DFT results

Na2RuTaO6 (P21/c, no. 14) by r²SCAN => conventional cell volume 223.4 Å³, number of atoms in the cell 20, volume per atom 11.17 Å³
Ag6Cu3Al2In (C2/m) by GGA-PBEsol => conventional cell volume 369.5 Å³, number of formula units Z 2
Li4BaTe3 (R-3m, no. 166) by r²SCAN+rVV10 => conventional cell volume (hexagonal axes) 673.0 Å³, number of formula units Z 3, volume per atom 28.04 Å³
SnSiGe2 (R3m) by PET-MAD-S 1.6 (machine-learned potential) => conventional cell volume (hexagonal axes) 600.4 Å³, number of atoms in the cell 24
SrCeO3 (P3m1) by MACE-MPA-0 (machine-learned potential) => conventional cell volume 78.58 Å³, number of formula units Z 1
GaAl3P3As (Pm, no. 6) by GGA-PBEsol => conventional cell volume 167.7 Å³, number of formula units Z 1, volume per atom 20.96 Å³
In2GaAlSb4 (Pmm2, no. 25) by MACE-MPA-0 (machine-learned potential) => conventional cell volume 262.7 Å³, number of formula units Z 1
Re2Al (I4/mmm) by LDA => conventional cell volume (Z = 2) 83.04 Å³
Sr13Nd3Al8Ta8O48 (F-43m, no. 216) by r²SCAN => conventional cell volume (Z = 4) 3776 Å³
B2 YMg (Pm-3m, no. 221) by GGA-PBEsol => conventional cell volume 53.00 Å³, number of formula units Z 1
Ru5Pt (P-6m2, no. 187) by OFR2 => conventional cell volume 82.24 Å³, number of atoms in the cell 6
Li5CrMn3P4 (Cm, no. 8) by r²SCAN => conventional cell volume (Z = 2) 396.5 Å³, volume per atom 15.25 Å³